First-principles data

Sn2Ti2Sc2N (No. 139) was studied in r²SCAN, where its N NQCC (absolute value) equals 0.800 MHz and its highest NQR transition frequency for N equals 0.622 MHz.
TbZn (100) on CaTa4O11 (11-22) was studied in r2SCAN+rVV10, where its shortest distance across the interface equals 2.14 angstrom and its interfacial dipole energy equals -1.02 eV.
ZnCN2 (I-42d) (at 300 K) was studied in r²SCAN, where its heat-carrier mean free path (median) equals 45 nm, its v_median of heat-carrying phonons equals 2.4 km/s and its median phonon scattering time for heat-carrying modes equals 18 ps.
α-ZnP2O6 (No. 15) (at 300 K) was studied in r²SCAN, where its phonon frequency at which cumulative κ_lat reaches 50% of the total equals 88 cm-1 and its phonon frequency at which cumulative κ_lat reaches 90% of the total equals 475 cm-1.
Within HSE, interstitial H in ZnBaP2O7 (No. 2) is found to have a (1+/1−) defect level above the top of the valence band of 4.53 eV and a (1+/1−) defect level below the bottom of the conduction band of 1.98 eV.
Ba4HfTi3O12 (I4mm) was studied in r²SCAN, where its ordinary refractive index equals 2.318 and its refractive index nc (E ∥ c) equals 2.237.
monolayer GaS contacted by TaC (100) was studied in r2SCAN+rVV10, where its unrelaxed interfacial cleavage energy equals 0.695 J m⁻², its interface distance d equals 2.823 angstrom, its contact work function equals 3.637 eV and its shift of the vacuum level caused by the 2D overlayer equals 0.251 eV.
Within PET-OMAD-S (machine-learned potential), CuGaO2 (C2/m) is found to have a G_VRH of 55.54 GPa, an E_VRH of 149.6 GPa, a Hill-averaged Poisson ratio of 0.346, a polycrystalline longitudinal sound velocity of 6.131 km/s, an isotropic aggregate VS of 2.972 km/s and a Debye temperature from elastic constants of 448.3 K.
CrBaF4 (No. 12) was studied in r2SCAN+U, where its Cr NQCC (absolute value) equals 10.3 MHz, its highest NQR transition frequency for Cr equals 5.39 MHz, its principal EFG component Vzz at the F site equals 5.50 ×10²¹ V/m² and its η of the EFG at F equals 0.21.
PtIr (No. 141) was studied in HISS, where its volume equals 14.4 Å3/atom.
VGaNa4N4 (No. 18) was studied in HSE, where its calculated energy band gap equals 2.85 eV.
Within r²SCAN, Sr2CuP2O8 (No. 12) (at 600 K) is found to have an a-axis lattice thermal conductivity of a single 100 nm grain of 1.5 W/m·K, a κL along b in a single 100 nm grain of 1.9 W/m·K and an intragrain lattice thermal conductivity along c for a grain size of 100 nm of 1.2 W/m·K.
Within r²SCAN, tetragonal VLaO4 (No. 141) (at 300 K) is found to have a 100 × F_cubic/F_harmonic at classical thermal displacements of 14, a Γ_4ph as a percentage of Γ_total for heat-carrying phonons of 8 and a percentage of lattice thermal conductivity from wave-like tunnelling of 4.
ZnCuLa (No. 12) was studied in r²SCAN, where its E_f equals -0.28 eV/atom.
a Ga0.4375In0.5625As/Al0.625Ga0.375As0.4375Sb0.5625 heterostructure, pseudomorphic on InP(001) was studied in HSE06 with spin–orbit coupling, where its conduction band lineup (Al0.625Ga0.375As0.4375Sb0.5625 measured from Ga0.4375In0.5625As) equals 1.08 eV, its valence band lineup (Ga0.4375In0.5625As measured from Al0.625Ga0.375As0.4375Sb0.5625) equals -0.197 eV, its calculated band gap Eg of Ga0.4375In0.5625As equals 0.601 eV and its calculated band gap Eg of Al0.625Ga0.375As0.4375Sb0.5625 equals 1.49 eV.
Cr3Si-type HgTi3 was studied in r²SCAN (remark: metallic, and in good metals electrons carry most of the heat), where its Pugh ratio (K/G) equals 1.59, its longitudinal sound velocity equals 5.22 km/s, its shear wave velocity equals 3.05 km/s, its average speed of sound equals 3.39 km/s, its T_Debye equals 390 K and its minimal lattice thermal conductivity (k_min) equals 0.94 W/m·K.